Task: estimate the an independent-particle absorption spectrum (r2SCAN+rVV10, shifted to HSE06's gap) result for AlIn7P8 (F-43m, no. 216).
Answer: calculated offset of the absorption edge above Eg 0.03 eV

Q: What does an independent-particle absorption spectrum (r2SCAN, shifted to HSE06's gap) give for Cd3HgSe4 (P-43m, no. 215)?
A: The calculated offset of the absorption edge above Eg is 0.02 eV.

Q: What does an independent-particle absorption spectrum (r2SCAN, shifted to HSE06's gap) give for La2Bi4O9 (C2)?
A: The calculated offset of the absorption edge above Eg is 0.16 eV.

Q: What does an independent-particle absorption spectrum (r2SCAN, shifted to HSE06's gap) give for wurtzite GaAs (P6_3mc, no. 186) (gap: HSE06, wavelength: 589, thickness: 500)?
A: The calculated offset of the absorption edge above Eg is 0.12 eV, the optical constant n at 589 nm is 3.59 and the birefringence at a wavelength of 589 nm is 0.097.
As measured, GaAs (F-43m) has a refractive index of 3.3 (298 K).